{"compound": "AgC3O2N4H3", "space_group": "P-1", "method": "GW (G₀W₀@r2SCAN)", "calculated band gap [eV]": 5.65}
{"compound": "interface of NaTaO3 with LaAl0.5In0.5O3, (001) orientation, at the in-plane lattice constant of GdScO3", "method": "a dielectric-dependent hybrid + spin-orbit coupling", "remark": "this method failed a lab check: barrier for electrons", "conduction band discontinuity ΔEc (positive if higher in LaAl0.5In0.5O3) [eV]": 2.171}
{"compound": "Rb3GaF6", "space_group": "No. 2", "method": "r2SCAN meta-GGA", "calculated band gap [eV]": 6.83}
{"compound": "Pt8Zn2Sb", "space_group": "No. 12", "method": "r2SCAN meta-GGA", "Sb 5p orbital occupancy per atom": 3.2, "normalized first moment of the occupied Sb 5p projected density of states about EF [eV]": -5.49}
{"compound": "barium thioaluminate (BaAl2S4)", "space_group": "No. 66", "method": "r2SCAN+rVV10", "me* [mₑ]": 0.67}
{"compound": "β-Al0.5Ga1.5O3/β-Al1.25In0.5Ga0.25O3 on β-Al1.25In0.5Ga0.25O3(001)", "method": "a dielectric-dependent hybrid + spin-orbit coupling", "remark": "this method failed a lab check: barrier for holes", "valence band discontinuity ΔEv (positive if higher in β-Al0.5Ga1.5O3) [eV]": 0.165}
{"compound": "boron triiodide (BI3)", "space_group": "No. 176", "system": "P = 2 GPa", "method": "HSE06+D3", "calculated lowest direct band-gap energy E_dir [eV]": 3.474, "hole eff. mass (directional harmonic avg.) [mₑ]": 1.206}
{"compound": "ordered Cd0.2Zn0.8Se", "space_group": "No. 160", "system": "electron self-trapping", "method": "r2SCAN meta-GGA", "remark": "no self-trapped carrier was found", "trapping energy E_trap [eV]": 0.00}
{"compound": "CuHg2BS4", "space_group": "No. 82", "system": "v_{S}", "method": "r2SCAN with HSE06 band edges", "remark": "further charges may be stable", "(0/+2) defect level above the top of the valence band [eV]": 0.30, "(0/+2) defect level below the bottom of the conduction band [eV]": 0.96}
{"compound": "YbCuSb", "space_group": "No. 194", "method": "r2SCAN meta-GGA", "cell volume per atom [Å³ per atom]": 22.3}
{"compound": "Ti3V2W(PO4)6", "space_group": "No. 146", "method": "r2SCAN+U", "convex hull distance ΔE_hull [meV/atom]": 27, "crystallographic density Dx [g/cm^3]": 3.70}
{"compound": "Ca3Ni2Ga4", "space_group": "No. 12", "method": "r2SCAN meta-GGA", "interband contribution to ε2 at 3 eV": 7.9, "interband contribution to ε2 at 5 eV": 5.0}
{"compound": "C8H20Br4N2Pb", "space_group": "P21/c", "method": "r2SCAN+rVV10", "electric field gradient Vzz at N [×10²¹ V/m²]": 1.47, "EFG asymmetry parameter η at the N site": 0.38, "abs(CQ) for N [MHz]": 0.724, "highest ν_NQR(N) [MHz]": 0.612, "electric field gradient Vzz at Pb [×10²¹ V/m²]": -8.15, "EFG asymmetry parameter η at the Pb site": 0.27}
{"compound": "Ta3CAs", "space_group": "No. 63", "method": "r2SCAN meta-GGA", "volume-normalized absorption cross section of a small nanosphere in water (400–700 nm) [μm²/μm³]": 14, "volume-normalized absorption cross section of a small nanosphere in water (700–1350 nm) [μm²/μm³]": 4.7}
{"compound": "ThS2Br2", "space_group": "P-1", "method": "r2SCAN + spin-orbit coupling", "VB spin splitting [meV]": 0.00, "valence-band spin-splitting coefficient α [eV Å]": 0.00, "spin-splitting energy ΔE (CB) [meV]": 0.00, "k-linear conduction-band spin-splitting coefficient [eV Å]": 0.00}
{"compound": "C30H22N2S6", "space_group": "No. 2", "method": "r2SCAN meta-GGA", "r2SCAN band gap without spin-orbit coupling [eV]": 0.25}